Simulation summary

formula & space group & method & result \\
\hline
monoclinic sodium nickel chromium sulfide (Na₃NiCr₂S₆) & C2/m & r²SCAN & cell volume (24 atoms) 419.8 Å³ \\
rock salt SnP & Fm3̄m & SevenNet-0 (machine-learned potential) & volume of the conventional unit cell 174.8 Å³; number of atoms in the cell 8; volume per atom 21.85 Å³ \\
hexagonal niobium carbide (Nb₃C₂) & P6₃/mmc & PET-MAD-S 1.6 (machine-learned potential) & unit cell volume (10 atoms) 134.8 Å³; volume per atom 13.48 Å³ \\
Ge2As2Te5 & P-3m1 & rev-vdW-DF2 & cell volume V 248.7 Å³; number of atoms in the cell 9 \\
rhombohedral strontium lanthanum hafnium oxide (SrLa₂HfO₆) & R3̄ & r²SCAN+rVV10 & unit cell volume (hexagonal axes, Z = 3) 469.0 Å³ \\
cubic Pt₇Bi intermetallic & Fm3̄m & r²SCAN & unit cell volume 523.5 Å³; number of formula units Z 4 \\
monoclinic ordered Mo₀.₅W₀.₅Ge & P2₁ & r²SCAN & unit cell volume 123.0 Å³; number of atoms in the cell 8 \\
monoclinic yttrium scandium nitride (Y₅ScN₆) & C2/m & HSE & volume of the unit cell (24 atoms) 336.2 Å³; volume per atom 14.01 Å³ \\
CuInF5 & C2/c & r²SCAN+U & cell volume V 373.5 Å³; number of formula units Z 4 \\
Hg3Zn2Te5 & I-4m2 & Stillinger-Weber (force field) & cell volume 629.0 Å³; number of formula units Z 2 \\
triclinic hafnium zirconium oxide (Hf₃ZrO₈) & P1̄ & GGA-PBE & cell volume V 271.3 Å³; number of formula units Z 2; volume per atom 11.30 Å³ \\
tetragonal Mg₂TiIn₄ intermetallic & I4/mmm & r²SCAN & cell volume (14 atoms) 317.9 Å³ \\